Calculated properties

| compound | symmetry | functional | remark | result |
|---|---|---|---|---|
| hexagonal TaVN2 | P-6 | RPBE | - | volume of the unit cell 129.8 Å³; number of formula units Z 3 |
| hexagonal NaBC | P-6m2 | PBEsol+D3(BJ) | - | unit cell volume 27.63 Å³; number of formula units Z 1 |
| monoclinic Cd5HgS5Se | Pm | PBEsol | - | conventional cell volume 611.4 Å³; number of atoms in the cell 24 |
| orthorhombic RuCo3Ni | Imm2 | MACE-MPA-0 (machine-learned potential) | - | cell volume (10 atoms) 116.7 Å³; volume per atom 11.67 Å³ |
| hexagonal FeGa6Ge2 | P-62m | r2SCAN | - | unit cell volume (Z = 1) 148.5 Å³; volume per atom 16.50 Å³ |
| trigonal TiW3Fe8 | P3m1 | r2SCAN | - | unit cell volume (12 atoms) 155.5 Å³ |
| monoclinic TaVO5 | P2_1/m | PET-MAD-S 1.6 (machine-learned potential) | - | cell volume (14 atoms) 180.5 Å³ |
| monoclinic Ta4Al3GaB4 | Cm | PBEsol | doubtful: it relaxed to a cell whose proportions differ from the given one's by over 8% | volume of the unit cell 296.5 Å³; number of atoms in the cell 24; volume per atom 12.35 Å³ |